DFT results

[r²SCAN with HSE06 band edges] Mg6Se5S (C2/m), Li on Mg's site, site 8j at 0.24 0.34 0.75, in the growth that favours it most (remark: further charges may be stable): ΔE_f(q = 0) with the Fermi energy at the VBM = 0.97 eV, ΔE_f(q = -1) with the Fermi energy at the VBM = 1.09 eV
[r²SCAN+rVV10 with HSE06 band edges] alpha-tin monoselenide, As substitutional on Se, in the growth that favours it most: ΔE_f(q = +1) with the Fermi energy at the VBM = 1.01 eV, ΔE_f(q = 0) with the Fermi energy at the VBM = 0.76 eV, ΔE_f(q = -1) with the Fermi energy at the VBM = 0.90 eV
[r²SCAN+rVV10 with HSE06 band edges] monoclinic gallium(II) telluride (C2/m), Br substitutional on Te, site 4i at 0.04 0 0.33, in the growth that favours it most: ΔE_f(q = +1) with the Fermi energy at the VBM = 0.16 eV, ΔE_f(q = 0) with the Fermi energy at the VBM = 1.38 eV, ΔE_f(q = -1) with the Fermi energy at the VBM = 2.23 eV
[r²SCAN with HSE06 band edges] ScCuBaS3 (Cmcm), La substitutional on Ba, in the growth that favours it most: ΔE_f(q = +1) with the Fermi energy at the VBM = -0.73 eV, ΔE_f(q = 0) with the Fermi energy at the VBM = 1.01 eV
[r²SCAN+rVV10 with HSE06 band edges] Ga7Se10 (R32), As substitutional on Se, site 18f at 0.03 0.47 0.39, in the growth that favours it most: ΔE_f(q = +1) with the Fermi energy at the VBM = 0.72 eV, ΔE_f(q = -1) with the Fermi energy at the VBM = 1.72 eV
[r²SCAN with HSE06 band edges] 4H-aluminum nitride, Co substitutional on Al, site 2b at 1/3 2/3 0.25, in the growth that favours it most: ΔE_f(q = +1) with the Fermi energy at the VBM = 1.21 eV, ΔE_f(q = 0) with the Fermi energy at the VBM = 2.51 eV, ΔE_f(q = -1) with the Fermi energy at the VBM = 5.13 eV, ΔE_f(q = -2) with the Fermi energy at the VBM = 10.58 eV